Simulation summary

According to r2SCAN+rVV10, monoclinic Al2Se2S [C2/m] has an electron mass within layers of 0.40 m_e, an electron density of states mass of 1.6 m_e, an effective density of conduction states at 300 K of 5.2e+19 per cm³, a distance to the next conduction band of 1.21 eV, a hole mass of 1.2 m_e and a hole mass within layers of 1.8 m_e.
According to r²SCAN, B2 MgRh has a states at the Fermi level of 0.45 per eV per atom.
At the r2SCAN+rVV10 level, tetragonal Cs2MgI2Br2 [I4/mmm] shows a mean Bader charge (Cs) of 0.85 e, a mean Bader charge (Mg) of 1.70 e, a mean Bader charge (I) of -0.83 e and a mean Bader charge (Br) of -0.86 e.
According to HSE06, MnGeF6 [Fm-3m] has an electronic permittivity of 1.97, a refractive index of 1.40, a birefringence of 0.000, a reflectance below the gap of 0.028 and an electronic polarisability of 6.95 Å³ per formula unit.
At the HSE06 level, a neutral Ga-on-Al antisite defect (GaAl) (site 1 of 7) in monoclinic ordered Ga0.25Al1.75NP [Cm] (supercell of 48 atoms) shows a calculated gap between filled and empty levels of 0.137 eV.
At the rev-vdW-DF2 level, TbPO4 [I41/amd] (remark: 4f levels left out) shows a calculated least direct gap of 5.94 eV.
According to r2SCAN+rVV10 and r2SCAN, orthorhombic K2NaAlAs2 [Ibam] has an electron Frohlich coupling of 0.787, an electron polaron binding of 19 meV, an electron polaron mass of 0.21 m_e and a mean longitudinal polar phonon of 24 meV.
According to r²SCAN, orthorhombic NbMoB2 [Amm2] has a density of 8.071 g/cm³, a mean distance to the nearest neighbour of 2.111 Å, a lattice constant a of 3.119 Å, a lattice constant b of 3.227 Å, a lattice constant c of 8.606 Å and a mean distance from the Nb site to its 7 nearest neighbours of 2.402 Å.